First-principles data

| compound | symmetry | system | lab value | method | result |
|---|---|---|---|---|---|
| Rb2NaVOF5 | I4mm, tetragonal | - | - | r2SCAN+U shifted to the HSE06 gap | ordinary index n_o at 589 nm (E ⊥ c) 1.50; refractive index along the c axis at 589 nm 1.67 |
| gamma-Y2Si2O7 | P21/c | - | density 4.04 g/cm³ (γ, theoretical density) | r2SCAN meta-GGA | convex hull distance ΔE_hull 0.0 meV per atom; crystal binding energy relative to isolated atoms 6.91 eV per atom; volumetric mass density 4.05 g cm⁻³ |
| SrCa6Ni2 | Immm, orthorhombic | - | - | r2SCAN meta-GGA | mean Bader effective charge Q_B of Sr -0.02 e; mean Bader effective charge Q_B of Ca 0.87 e; mean Bader effective charge Q_B of Ni -2.59 e |
| antifluorite Na2Te | - | (110) slab, Na2Te-terminated, with Na2Te beneath | - | r2SCAN+rVV10 | average surface stress (f_xx + f_yy)/2 (positive in tension) 0.0 N/m |
| CsPrS2 | R-3m, rhombohedral | 300 K | - | r2SCAN+rVV10 | phonon frequency below which 50% of the heat is carried 49 cm-1; phonon frequency below which 90% of the heat is carried 111 cm-1 |
| Sr5NbN5 | Pbcm, orthorhombic | - | - | r2SCAN meta-GGA | ε_s 17 |
| Ca2(OH)2IBr | Cm | - | - | r2SCAN meta-GGA | size of the Br NMR quadrupolar coupling C_Q 6.68 MHz; highest Br NQR frequency 3.72 MHz |
| Sr2MnPdO6 | R-3, rhombohedral | - | - | r2SCAN+U | opposite-spin valence band edge below the VBM 0.04 eV; E_CBM(opposite spin) − E_CBM 0.57 eV |
| V2Ag | Fmmm, orthorhombic | - | - | DFT (PBEsol) | lowest optical-branch frequency at the BZ center (negative for an imaginary mode) 61.94 cm-1; electron-phonon coupling parameter 0.632; average distance an electron travels between collisions at room temperature 4.715 nm |
| Ba3MgNb2O9 | P-3m1 | electrons | - | r2SCAN with spin–orbit coupling | (S²σ/τ)_max at room temperature 24 ×10¹⁰ W/(m K² s); (S²σ/τ)_max at T = 600 K 54 ×10¹⁰ W/(m K² s); (S²σ/τ)_max at T = 900 K 73 ×10¹⁰ W/(m K² s) |
| Cr4Ga | I4/m, tetragonal | - | - | OFR2 | electronic DOS in a window of about ±0.2 eV centered on the Fermi energy 0.707 states/eV per atom |
| Sr2PdH4 | I4/mmm, tetragonal | - | - | DFT (PBEsol) | θ_D^el 301.4 K |
| FePt5 | Cmmm, orthorhombic | - | - | r2SCAN+rVV10 | formation energy -0.2 eV per atom |
| Rh3PtB | C2/m | - | - | r2SCAN meta-GGA | ω_p 5.16 eV; Fermi-surface rms average of v_F 3.80 ×10⁵ m/s; ρ_0 × λ 8.05 ×10⁻¹⁶ Ω m²; smallest intraband plasma frequency 4.59 eV; max. plasma freq. 5.84 eV; product of bulk resistivity and mean free path (ρ_0λ) along the optimal axis 6.31 ×10⁻¹⁶ Ω m² |
| ZrS2 monolayer in contact with TiC(100) | - | - | - | r2SCAN+rVV10 | rigid work of separation 0.613 J m⁻²; monolayer–substrate separation 2.778 angstrom; WF of the contact 4.663 eV; vacuum level shift on adding the 2D layer 0.596 eV |
| ScHfCo2 | P4/mmm, tetragonal | - | - | r2SCAN meta-GGA | Fermi-level density of states g(E_F) in the presence of SOC 0.37 per eV per atom; cohesive energy E_c including the spin-orbit interaction 5.21 eV per atom |